Crystal & Functional & Distance from the electrons' edge to the other spin's [eV] & Electrons' distance to the next band at their edge [eV] & Holes' least distance to the next band, among the states near their edge [eV] & Hole mass in the lightest direction [mₑ] & Hole mass in the heaviest direction [mₑ] & Distance from the holes' edge to the other spin's [eV] \\
\hline
zircon-type ScAsO₄ & a calculation of effective masses (r2SCAN on HSE06's structure, without spin-orbit coupling) & 0.00 & 0.88 & 0.08 & 2.11 & 6.25 & 0.00 \\